Simulation summary

Formula	Space group	System	Method	Remark	Result
PaCmO₄	R-3m, #166	-	DFT (r2SCAN)	-	energy of formation -3.88 eV per atom
ordered Ba₀.₅Ca₀.₅Au	P4/mmm, #123	-	PET-OMat-S (machine-learned potential)	-	lowest optical phonon at the zone centre (negative if imaginary) 49.11 cm⁻¹
Sb4Se4BrCl3	P3m1	-1.2% uniaxial strain along [1-100]	GW (G0W0@r2SCAN)	-	calculated smallest direct gap 1.607 eV
Ca₃Pt₈Au	R3m, #160	-	DFT (r2SCAN)	-	bulk modulus 156 GPa
Cu₃Cr₈SnS₁₆	R3m, #160	-	DFT (r2SCAN)	-	rms displacement along one axis at 298 K (Cu) 0.096 Å; rms displacement along one axis at 298 K (Cr) 0.076 Å; rms displacement along one axis at 298 K (Sn) 0.079 Å; rms displacement along one axis at 298 K (S) 0.080 Å
β-Si₃N₄	-	Siᵢ	r2SCAN with HSE06 band edges	further charges may be stable	zero phonon line (electron capture at charge +2) 3.64 eV; relaxation energy (electron capture at charge +2) 0.62 eV; mean phonon energy (electron capture at charge +2) 79 meV; emission peak if radiative (electron capture at charge +2) 3.02 eV
V₉O₂₂	P2₁, #4	-	r2SCAN+U	-	mean electron mass 29.00 electron masses
BiCuVO₄(O₂)	P2₁/c, #14	-	r2SCAN+rVV10	-	energy of formation -1.46 eV per atom
Tl(0001) deposited on YB-ended YB₂(11−21) (aluminium diboride type)	-	-	r2SCAN+rVV10	this method failed its lab check	work of separation 1.20 J/m²; work of adhesion (at most twice the metal's surface energy) 0.94 J/m²; contact angle 0 degrees
TiFeRhAl	F-43m	-	r2SCAN + spin-orbit coupling	-	valence split off energy 0.031 eV; valence spin splitting 0.00 meV; conduction spin splitting 0.00 meV
Li₂PbGeCl₆	R3, #146	-	r2SCAN shifted to the HSE06 gap + spin-orbit coupling	-	onset of direct absorption at 1 per μm 4.20 eV; calculated onset above band gap 0.12 eV; onset of direct absorption at 10 per μm 4.27 eV; direct absorption at 589 nm 0.00 per μm; efficiency of an ideal solar cell 0.5 μm thick by direct absorption 0.0 %
SrRh₄P₃	P4/mmm, #123	-	DFT (r2SCAN)	metallic, and in good metals electrons carry most of the heat	electronic thermal conductivity by Wiedemann Franz at 300 K 35 W/(m K); bulk over shear modulus 1.93; longitudinal sound speed 5.32 km/s; transverse sound speed 2.94 km/s; mean sound speed 3.28 km/s; Debye temperature 382 K; minimum lattice thermal conductivity 0.96 W/(m K)
CaTi₄O₉	P4/n, #85	at 600 K	DFT (r2SCAN)	-	lattice thermal conductivity (a) 3.6 W/(m K); lattice thermal conductivity (b) 3.6 W/(m K); lattice thermal conductivity (c) 2.4 W/(m K)
AgC₄N₃	Ima2, #46	-	r2SCAN+rVV10	-	gap slope with pressure -62.9 meV/GPa; calculated gap slope with log volume 1.34 eV; calculated least direct gap slope with log volume 1.34 eV; hydrostatic bulk modulus 21.2 GPa
Bi₂SnSe₄	R-3m, #166	conduction electrons	HSE06 + spin-orbit coupling	-	Seebeck coefficient at 900 K (doping 1e+18 per cm³) 21 μV/K; Seebeck coefficient at 900 K (doping 1e+19 per cm³) -38 μV/K; Seebeck coefficient at 900 K (doping 1e+20 per cm³) -110 μV/K
Y₆TaO₁₂	R-3, #148	-	DFT (r2SCAN)	In frozen waves, with the same functional and other k-points, the mode nearest to the one at 87 cm⁻¹ lies at 117, so that frequency is doubtful	highest mode slope 5.2 cm-1/GPa; highest mode Gruneisen parameter 1.12; least Gruneisen parameter of modes from 50 cm-1 1.03; bulk modulus 163 GPa